{"formula": "non-crystalline 33.3In2O3·40GeO2·26.7SiO2", "xc": "r²SCAN+rVV10", "remark": "a learned potential made the glass; this method failed its lab check; its conductivities tend to be low", "600 K thermal conductivity by the Allen-Feldman (AF) method [W/m-K]": 0.711}
{"formula": "Zr12AgAl3", "sg": "P4/mmm", "xc": "r2SCAN meta-GGA", "formation energy from the elements [eV atom⁻¹]": -0.23}
{"formula": "ScZr2Ag", "sg": "Cm, #8", "xc": "r2SCAN meta-GGA", "electron occupation of the 3d subshell per scandium atom": 1.8, "scandium 3d band centre (filled states only, Fermi level at zero) [eV]": -1.18, "electron occupation of the 4d subshell per zirconium atom": 3.2, "zirconium 4d band centre (filled states only, Fermi level at zero) [eV]": -1.19, "electron occupation of the 4d subshell per silver atom": 9.7, "silver 4d band centre (filled states only, Fermi level at zero) [eV]": -5.26}
{"formula": "zinc-blende GaAs", "sg": "F-43m", "case": "Ga on As's site next to N on As's site", "xc": "HSE06 hybrid DFT", "remark": "shallow levels aren't counted", "highest stable charge state [e]": 1, "lowest stable charge state [e]": -2}
{"formula": "CsGdZnO3", "sg": "Cmcm", "xc": "r2SCAN meta-GGA", "Gd NQCC (absolute value) [MHz]": 615, "maximum gadolinium nuclear quadrupole resonance (NQR) frequency [MHz]": 320, "Vzz at the Zn nucleus [×10²¹ V/m²]": -9.80, "EFG asymmetry parameter η at the Zn site": 0.45, "Zn NQCC (absolute value) [MHz]": 28.9, "maximum zinc nuclear quadrupole resonance (NQR) frequency [MHz]": 8.36}
{"formula": "rhombohedral SnSb2Te4(0001) grown on fluorite CaF2(110), fit 3", "xc": "r²SCAN+rVV10 with HSE06 band edges", "valence-band offset (SnSb2Te4 minus CaF2) [eV]": 4.07, "conduction-band offset (SnSb2Te4 minus CaF2) [eV]": -5.20}
{"formula": "BaVC", "sg": "P4/nmm, #129", "xc": "r2SCAN meta-GGA", "average volume per atom [Å3/atom]": 26.7}
{"formula": "RbPb", "sg": "I41/acd", "xc": "r²SCAN + SOC", "SOC-corrected r2SCAN band gap [eV]": 0.71}
{"formula": "V2B3 on a N-terminated diamond(110) substrate", "xc": "r²SCAN with HSE06 band edges", "remark": "this method failed its lab check", "Ec − EF at the interface [eV]": 2.94, "EF − Ev at the interface [eV]": 2.36}
{"formula": "low-pressure magnesium boron nitride", "xc": "GW (G0W0 from r²SCAN)", "calculated largest energy gap near the Fermi level [eV]": 2.823, "calculated energy separation between the highest filled and lowest empty states [eV]": 2.823}
{"formula": "K2TcI4Br2", "sg": "C2/m, #12", "xc": "r²SCAN+rVV10", "Tc NQCC (absolute value) [MHz]": 7.05, "maximum technetium nuclear quadrupole resonance (NQR) frequency [MHz]": 1.14, "Vzz at the Br nucleus [×10²¹ V/m²]": 31.3, "EFG asymmetry parameter η at the Br site": 0.07, "Br NQCC (absolute value) [MHz]": 234, "maximum bromine nuclear quadrupole resonance (NQR) frequency [MHz]": 117}
{"formula": "In2AlNAs2", "sg": "P3m1, #156", "xc": "r²SCAN+D3(BJ)-ATM", "density of states within about 0.2 eV of the Fermi energy [states/eV per atom]": 0.099}
{"formula": "K2CoO2", "sg": "P21/c", "case": "at 300 K", "xc": "r²SCAN+U", "upper cut-off frequency enclosing 50% of the integrated spectral thermal conductivity κ(ω) [cm⁻¹]": 51, "upper cut-off frequency enclosing 90% of the integrated spectral thermal conductivity κ(ω) [cm⁻¹]": 134}
{"formula": "2H-niobium ditelluride", "xc": "r²SCAN+rVV10", "ρ_calc [g/cm³]": 7.02, "signed distance to the hull of all other phases (positive above) [meV per atom]": -48, "atomisation energy per atom [eV atom⁻¹]": 4.47, "total DOS at the Fermi energy [per eV per atom]": 0.47, "expt.": "NbTe2 (C2/m): density = 7.62 g/cm³"}
{"formula": "Sr2Pd6SiSb", "sg": "C2/m, #12", "xc": "r2SCAN meta-GGA", "Fermi-level density of states g(EF) in the presence of SOC [per eV per atom]": 0.41}
{"formula": "CaAl2C2", "sg": "P-3m1", "xc": "DFT (PBEsol)", "frequency of the lowest Γ-point optical mode (negative values denote imaginary frequencies) [cm⁻¹]": 201.3, "mean electronic dielectric constant ε∞": 9.104, "directionally averaged long-wavelength refractive index": 3.017}
{"formula": "Sn3GeSe4", "sg": "Pm, #6", "xc": "r²SCAN+rVV10", "average volume per atom [Å3/atom]": 26.3}
{"formula": "Sc2TeSe", "sg": "P63/mmc, #194", "xc": "r2SCAN meta-GGA", "incompressibility [GPa]": 79}
{"formula": "Y6CrTe2", "sg": "P-62m, #189", "xc": "r²SCAN+rVV10", "average volume per atom [Å3/atom]": 27.8}
{"formula": "La7Ir5In6Ge3", "sg": "P-6, #174", "xc": "r2SCAN meta-GGA", "formation energy from the elements [eV atom⁻¹]": -0.82}
{"formula": "In2CrGeSe6", "sg": "C2/c, #15", "xc": "r²SCAN+rVV10", "calculated Eg [eV]": 0.27}
{"formula": "Mg4Au5Ge", "sg": "P4/mmm, #123", "xc": "r2SCAN meta-GGA", "elastic tensor component C11 [GPa]": 108, "elastic tensor component C12 [GPa]": 89.3, "elastic tensor component C13 [GPa]": 86.6, "elastic tensor component C33 [GPa]": 113, "elastic tensor component C44 [GPa]": 42.3, "elastic tensor component C66 [GPa]": 46.0}
{"formula": "Mn6Ni16As7", "sg": "Fm-3m", "xc": "r2SCAN meta-GGA", "perceptual lightness L*": 75, "CIELAB yellow-blue coordinate b*": 1, "C* (CIELAB color)": 3}
{"formula": "La6MoO12", "sg": "R-3, #148", "case": "self-trapped hole", "xc": "r2SCAN meta-GGA", "trapping energy E_trap [eV]": 0.69, "Et − Ev [eV]": 1.92, "distortion energy E_dist [eV]": 1.23}
{"formula": "NiMn2(PO4)3", "sg": "C2, #5", "xc": "HSE06 hybrid DFT", "calculated Eg [eV]": 2.16}
{"formula": "Rh3Pt5", "sg": "P4/mmm, #123", "xc": "r2SCAN meta-GGA", "perceptual lightness L*": 90, "a* (CIELAB colour)": -1, "CIELAB yellow-blue coordinate b*": 3, "C* (CIELAB color)": 3}
{"formula": "CsKNi(CN)4", "sg": "C2/c, #15", "xc": "r2SCAN meta-GGA", "electron effective mass [m_e]": 7.40}
{"formula": "Nb3Mo2Ru", "sg": "P4/mmm, #123", "xc": "r2SCAN meta-GGA", "formation energy from the elements [eV atom⁻¹]": -0.21}
{"formula": "Li4TeO5", "sg": "I4/m", "xc": "r2SCAN meta-GGA", "ρ_calc [g/cm³]": 4.261, "mean distance to the closest neighbouring atom [Å]": 1.945, "cell length a [Å]": 6.770, "c-axis length [Å]": 4.002, "average distance from the Li site to its 6 nearest neighbors [Å]": 2.148}
{"formula": "NbO2I", "sg": "Pnma", "xc": "r²SCAN+rVV10", "I NQCC (absolute value) [MHz]": 630, "maximum iodine nuclear quadrupole resonance (NQR) frequency [MHz]": 189}
{"formula": "BaSr2O3", "sg": "Immm, #71", "case": "Imm2 atomic arrangement", "xc": "rigid-ion Morse (force field)", "average volume per atom [Å3/atom]": 18.3}
{"formula": "Y2PdZn16", "sg": "R3m", "xc": "r2SCAN meta-GGA", "ε1 at 633 nm": -2.9, "imaginary part of the dielectric function at 633 nm": 18}